DFT results

We ran TPSS on orthorhombic indium(II) sulfide (Pnnm) (remark: doubtful: it relaxed to a cell whose proportions differ from the given one's by over 8%) and found that its unit cell volume is 190.5 Å³, its number of formula units Z is 4 and its volume per atom is 23.81 Å³.

When τ-Ni21Zr2B6 is calculated with DFT (r2SCAN), the volume of the conventional unit cell is 1157 Å³ and the number of formula units Z is 4.

We ran r2SCAN+D3(BJ) on SnSeS (P2/m) and found that its volume of the conventional unit cell is 148.2 Å³, its number of atoms in the cell is 6 and its volume per atom is 24.71 Å³.

When rhombohedral AlSiTe (R-3m) is calculated with optB86b-vdW, the unit cell volume (hexagonal axes) is 489.6 Å³, the number of atoms in the cell is 18 and the volume per atom is 27.20 Å³.

When TiMoS4 (R3m) is calculated with GFN1-xTB (tight binding) (remark: doubtful: it relaxed to a cell whose proportions differ from the given one's by over 8%), the cell volume (hexagonal axes, Z = 3) is 314.2 Å³.

We ran PET-MAD-S 1.6 (machine-learned potential) on orthorhombic Ti6O (Cmmm) and found that its conventional cell volume is 211.4 Å³ and its number of atoms in the cell is 14.

We ran PBEsol+D3(BJ) on SrMg2Bi2 (Fmmm) and found that its unit cell volume (20 atoms) is 571.4 Å³.

We ran DFT (r2SCAN) on hexagonal Mn2Tb3C6 (P63/m) and found that its unit-cell volume is 285.1 Å³, its number of formula units Z is 2 and its volume per atom is 12.96 Å³.

When orthorhombic IrCo5V4Ti2 (Imm2) is calculated with DFT (PBEsol), the volume of the unit cell (24 atoms) is 297.7 Å³.

When trigonal Mn2CdSiO6 (P-3m1) is calculated with DFT (PBEsol) (remark: not the ground state), the unit cell volume is 108.3 Å³ and the number of formula units Z is 1.

We ran r2SCAN+U on Dy2NiTcO6 (P21/c) and found that its cell volume V is 228.6 Å³ and its number of atoms in the cell is 20.

We ran DFT (PBEsol) on rhombohedral lutetium sesquiselenide (R-3) and found that its unit cell volume (hexagonal axes) is 807.8 Å³ and its number of atoms in the cell is 30.

We ran DFT (r2SCAN) on cubic AlRe3Ti4 (Im-3m) and found that its cell volume V is 242.1 Å³ and its number of atoms in the cell is 16.

When trigonal Nb2Ag2S5 (P-3m1) is calculated with r2SCAN+rVV10, the unit cell volume is 171.1 Å³ and the number of atoms in the cell is 9.

When monoclinic ZrHf2Ca3Sb6 (Cm) is calculated with PET-MAD-S 1.6 (machine-learned potential), the volume of the unit cell is 680.6 Å³ and the number of atoms in the cell is 24.

When hexagonal SnInSb (P63mc) is calculated with r2SCAN+rVV10, the volume of the unit cell (6 atoms) is 174.9 Å³ and the volume per atom is 29.15 Å³.